Simulation summary

TaW5Mo (Fmm2)
functional: MACE-MPA-0 (machine-learned potential)
unit cell volume (28 atoms): 456.2 Å³

Os1 Se2 (Pnnm, #58)
functional: DFT-PBE
volume of the unit cell (6 atoms): 113.1 Å³

Au1 Cu5 Sn6 (C2/m, #12)
functional: PET-OMat-S (machine-learned potential)
unit cell volume (Z = 2): 485.7 Å³
volume per atom: 20.24 Å³

Ca1 La2 O6 Ti1 (R-3, #148)
functional: DFT-r2SCAN
unit cell volume (hexagonal axes): 409.6 Å³
number of atoms in the cell: 30

zinc blende BAs
functional: PBE+D3
cell volume (Z = 4): 109.9 Å³

ordered Ta0.5Nb0.5Sb (Pc, #7)
functional: DFT-PBEsol
unit cell volume: 165.5 Å³
number of atoms in the cell: 8

Fe1 Nb6 Pd1 (Pm-3, #200)
functional: SevenNet-l3i5 (machine-learned potential)
unit-cell volume: 137.4 Å³
number of formula units Z: 1
volume per atom: 17.17 Å³

Y3SnSe2 (C2/c)
functional: DFT-r2SCAN
cell volume V (Z = 4): 628.8 Å³